Ba4Cd2Bi3As (Cm) / hybrid DFT (HSE06) / unit-cell volume (20 atoms): 766.9 Å³ / volume per atom: 38.35 Å³
CaTh(BO3)2 (R-3) / DFT (r2SCAN) / unit cell volume (hexagonal axes): 382.8 Å³ / number of formula units Z: 3
TlRu2VO8 (C2) / DFT (r2SCAN) / unit cell volume: 1020 Å³ / number of atoms in the cell: 72
Pb2CuZnO4 (P4/mmm) / hybrid DFT (HSE06) / unit cell volume (Z = 1): 127.8 Å³
MgZrRu4 (F-43m) / DFT (r2SCAN) / volume of the unit cell: 383.6 Å³ / number of formula units Z: 4
CeCoGe3 (I4mm) / DFT (r2SCAN) / cell volume (Z = 2): 180.7 Å³
KNaSn2Bi2 (P6_3mc) / DFT (r2SCAN) / volume of the unit cell: 431.8 Å³ / number of formula units Z: 2 / volume per atom: 35.98 Å³
alpha-Na2MgPb / r²SCAN+rVV10 / cell volume V: 222.9 Å³ / number of formula units Z: 2
UIr3B2 (P6/mmm) / DFT (PBE) / unit cell volume (6 atoms): 81.42 Å³
Mg2CdO3 (Immm) / hybrid DFT (HSE06) / unit cell volume (12 atoms): 128.0 Å³
Ce3Tl (Pm-3m) / SevenNet-0 (machine-learned potential) / cell volume (Z = 1): 112.7 Å³
MgCd4S3Se2 (Cm) / hybrid DFT (HSE06) / cell volume: 527.0 Å³ / number of formula units Z: 2
SnGeSi6 (Cm) / DFT (PBE) / cell volume (16 atoms): 361.2 Å³
boron nitride (BN) (P-6m2) / GFN1-xTB (tight binding) / unit cell volume: 37.04 Å³ / number of formula units Z: 2
trilithium hexafluoroaluminate (Li3AlF6) (P2_1/c) / r²SCAN0 / conventional cell volume: 177.8 Å³ / number of formula units Z: 2
CaAgPO4 (Cmcm) / DFT (PBEsol) / volume of the conventional unit cell: 355.2 Å³ / number of formula units Z: 4
Zr2Ir (I4/mcm) / OFR2 / unit cell volume (Z = 4): 239.3 Å³
Pd8Pt2Ge (C2/m) / DFT (r2SCAN) / unit cell volume: 327.1 Å³ / number of atoms in the cell: 22
TaIr2Au (Immm) / DFT (PBEsol) / unit cell volume: 123.0 Å³ / number of formula units Z: 2
IrCo2Ni2Al5 (P4mm) / DFT (r2SCAN) / cell volume V: 120.1 Å³ / number of atoms in the cell: 10 / volume per atom: 12.01 Å³
zirconium(IV) selenide (ZrSe2) (Fd-3m) / hybrid DFT (HSE06) / cell volume V (Z = 16): 1274 Å³
NaLaPb2 (P4/mmm) / DFT-LDA / cell volume V (4 atoms): 110.5 Å³ / volume per atom: 27.62 Å³
ZrHfO4 (Pmmn) / DFT-LDA / volume of the unit cell: 128.0 Å³ / number of formula units Z: 2 / volume per atom: 10.67 Å³
BePbSTe (R3m) / rev-vdW-DF2 / volume of the conventional unit cell (hexagonal axes, Z = 3): 277.9 Å³